DFT results

When tin germanide (SnGe) (space group P21) is calculated with PBEsol, the length of lattice vector a is 6.287 Å, the unit cell dimension b is 6.344 Å and the unit cell dimension c is 7.544 Å.
When scandium zirconium zinc nitride (ScZr2ZnN) (space group P4/mmm) is calculated with r²SCAN, the length of lattice vector a is 4.438 Å, the unit cell dimension c is 4.357 Å, the mass per unit volume is 5.937 g/cm³ and the ⟨d_NN⟩ is 2.381 Å.